First-principles data

With r²SCAN, we obtain for Y3Mg3PdCuGa (P-6) an yttrium 4d occupation number per atom of 2.2, an Y 4d-band center vs. EF (occupied states) of -1.73 eV, a palladium 4d occupation number per atom of 9.3, a Pd 4d-band center vs. EF (occupied states) of -3.46 eV, a copper 3d occupation number per atom of 9.8 and a Cu 3d-band center vs. EF (occupied states) of -3.10 eV.
With r²SCAN, we obtain for Hf3Cu2In3 (P-62m, no. 189) a lightness in the CIE L*a*b* color space of 78, a colour parameter a* of 2, a CIELAB b* of 1 and a metric chroma C*ab of 2.
Calculations on the (130) surface of Cr3GeC (Cmcm) (ending in Ge over 3 Cr) with r²SCAN yield a γ_surf of 1.5 J m-2.
With r²SCAN with HSE06 band edges, we obtain for H at an interstitial site in Lu2ZrO5 (Cmcm, no. 63) (remark: further charges may be stable) a (+/−) CTL above the VBM of 3.89 eV and a (+/−) CTL below the CBM of 1.91 eV.
Calculations on Ag7CuCr8Hf8S32 (Fmm2, no. 42) with r²SCAN yield a D_calc of 5.42 g/cm³, an E_hull (compound itself excluded from the hull) of 5 meV per atom and an E_coh of 4.72 eV atom⁻¹.
With r²SCAN, we obtain for a (001)-oriented surface of strontium scandate (Cmcm, no. 63) (outermost layer O, subsurface Sc, from the bulk band edges) a valence band maximum below the vacuum level of 6.1 eV.
With r²SCAN, we obtain for Co3Cu5In16 (P4/mmm, no. 123) a D_calc of 7.95 g/cm³, an E_hull (compound itself excluded from the hull) of 43 meV per atom, an E_coh of 3.01 eV atom⁻¹ and an electronic DOS g(EF) of 0.44 per eV per atom.
Calculations on Ag2TiSnS4 (Pmn2_1, no. 31) with r²SCAN yield a ratio of bulk modulus to shear modulus of 4.61, a longitudinal wave velocity of 3.42 km/s, a transverse speed of sound of 1.40 km/s, a mean sound velocity vm of 1.59 km/s, a Debye temperature of 164 K and a minimum lattice thermal conductivity κ_min of 0.42 W m⁻¹ K⁻¹.
With r²SCAN+rVV10 shifted to the HSE06 gap, we obtain for BaSc2Te4 (Cmcm) a calculated optical absorption onset relative to Eg of 0.60 eV, an E_onset (direct absorption, α = 10/μm) of 2.18 eV, a linear absorption coefficient (direct transitions, 589 nm) of 7.2 per μm and a photovoltaic efficiency limit of a 0.5 μm film from direct optical transitions of 14.6 %.
Calculations on PoBiBr (P3m1, no. 156) (+3% uniaxial strain along [11-20]) with rev-vdW-DF2 yield a volume per atom of 36 Å³/atom.
With r²SCAN, we obtain for YSc2MgPt2 (P-3m1, no. 164) an yttrium 4d occupation number per atom of 2.2, an Y 4d-band center vs. EF (occupied states) of -2.09 eV, a scandium 3d occupation number per atom of 1.9, a Sc 3d-band center vs. EF (occupied states) of -2.16 eV, a platinum 5d occupation number per atom of 9.0 and a Pt 5d-band center vs. EF (occupied states) of -3.58 eV.
With r²SCAN, we obtain for spinel CdCr2Se4 (Fd-3m) (at 300 K) a phonon frequency below which 50% of the heat is carried for a grain size of 100 nm of 54 cm^-1 and a phonon frequency below which 90% of the heat is carried for a grain size of 100 nm of 133 cm^-1.
With r²SCAN, we obtain for Sc3SbP (Pmmn, no. 59) an antimony electric field gradient (Vzz) of 7.40 ×10²¹ V/m², a Sb quadrupolar asymmetry parameter ηQ of 0.44, a magnitude of e²qQ/h at the Sb site of 97.1 MHz, a highest-frequency Sb NQR line of 28.1 MHz, a phosphorus electric field gradient (Vzz) of 1.66 ×10²¹ V/m² and a P quadrupolar asymmetry parameter ηQ of 0.11.
With r²SCAN, we obtain for La2YNi2 (P4/mbm) an imaginary part of the interband dielectric function at 3 eV of 13 and an imaginary part of the interband dielectric function at 5 eV of 4.4.
With r²SCAN+rVV10, we obtain for C15H14O6 (P21) a hole effective mass at 2° from the c axis of 8.6 m₀, a b-axis hole mass mh,b of 16 m₀ and a hole effective mass at 2° from the normal to the bc plane of 26 m₀.
Calculations on In replacing Cd (site 1 of 5) in Cd5ZnSe6 (P1, no. 1) (1 in 10) with HSE06 (remark: doubtful: it includes the strain energy of another functional's geometry) yield a substitution energy of 1.1 eV.
Calculations on Bi2CuTiO6 (P21/c) with r²SCAN+U yield a distance to the convex hull of 78 meV per atom, a D_calc of 8.45 g/cm³ and a DFT+SOC formation energy of -1.689 eV atom⁻¹.
With r²SCAN+U, we obtain for BaFe2(PO4)2 (P1, no. 1) a second-order elastic constant C11 of 181 GPa, a second-order elastic constant C12 of 72.2 GPa, a second-order elastic constant C13 of 43.9 GPa, a second-order elastic constant C22 of 192 GPa, a second-order elastic constant C23 of 44.4 GPa and a second-order elastic constant C33 of 73.1 GPa.
Calculations on C13H12N4O2 (P-1, no. 2) with r²SCAN+rVV10 yield a nitrogen 2p occupation number per atom of 3.5 and a normalized first moment of the occupied N 2p projected density of states about the VBM of -5.16 eV.
Calculations on the Al0.5625Ga0.4375As0.75P0.25/GaP heterojunction grown on GaP(001) with HSE06 + spin-orbit coupling yield a CBO (second layer relative to the first layer) of 0.297 eV, a VBO (first layer relative to the second layer) of 0.233 eV, a calculated band gap of the first layer of 1.689 eV and a calculated band gap of the second layer of 2.218 eV.
Calculations on the (100) surface of PbSe2 (Pa-3) (ending in Se over Pb) with r²SCAN+rVV10 yield a Δz of surface Se (positive away from the slab center) of -0.19 Å.
Calculations on Ga5AlP4Sb2 (Pmm2, no. 25) (+1.5% biaxial strain in the (001) plane, other dimensions held) with PBEsol yield a lowest Γ-point phonon frequency excluding acoustic modes (imaginary reported as negative) of 50.32 cm^-1.
With PBEsol, we obtain for Co4Rh (I4/m, no. 87) (-1% biaxial strain in the (001) plane) a lowest Γ-point phonon frequency excluding acoustic modes (imaginary reported as negative) of 168.3 cm^-1.
With r²SCAN, we obtain for Co2Ag2CuIr (C2/m, no. 12) a calculated energy band gap of 0.0 eV.
Calculations on CaAu2SnS4 (I222, no. 23) with HSE06 yield a calculated energy band gap of 1.9 eV.
With r²SCAN with HSE06 band edges, we obtain for C replacing O in Ba2Ga6O11 (Pnnm, no. 58) (site 8h at 0.14 0.95 0.16, in the growth that favours it most) (remark: further charges may be stable) a defect formation energy with EF halfway between the VBM and CBM of 4.27 eV.
With r²SCAN, we obtain for BaCaGa4O8 (P-31m, no. 162) (remark: without LO-TO splitting) a highest Γ-point phonon frequency of 846 cm^-1.
With r²SCAN shifted to the HSE06 gap, we obtain for MgTaNbO6 (P21212) an E_onset (direct absorption, α = 1/μm) of 5.39 eV, a calculated optical absorption onset relative to Eg of 0.05 eV, an E_onset (direct absorption, α = 10/μm) of 5.46 eV, a linear absorption coefficient (direct transitions, 589 nm) of 0.00 per μm and a photovoltaic efficiency limit of a 0.5 μm film from direct optical transitions of 0.0 %.
Calculations on Sr3IrO5 (C2/c, no. 15) with HSE06 yield a calculated smallest direct gap of 1.43 eV and a D_calc of 6.72 g/cm³.
With r²SCAN+U, we obtain for MnFeGaO4 (Imma) (at 600 K) a grain-interior phonon thermal conductivity parallel to a at 100 nm grain size of 4.7 W m⁻¹ K⁻¹, a grain-interior phonon thermal conductivity parallel to b at 100 nm grain size of 4.6 W m⁻¹ K⁻¹ and a lattice thermal conductivity along the c axis within a single 100 nm grain of 4.6 W m⁻¹ K⁻¹.
Calculations on Gd2YPt2CuIn3 (Amm2, no. 38) with r²SCAN yield a nearest-neighbour bond length d(Cu–In) of 2.70 Å, a nearest-neighbour bond length d(Pt–In) of 2.92 Å, a nearest-neighbour bond length d(Gd–Pt) of 2.99 Å and a nearest-neighbour bond length d(Y–Pt) of 3.00 Å.
Calculations on interstitial Te in MgCd4Te5 (R3m) with r²SCAN+rVV10 with HSE06 band edges yield a (2+/+) CTL above the VBM of 0.10 eV, a (2+/+) CTL below the CBM of 1.68 eV, a (+/0) CTL above the VBM of 0.13 eV and a (+/0) CTL below the CBM of 1.66 eV.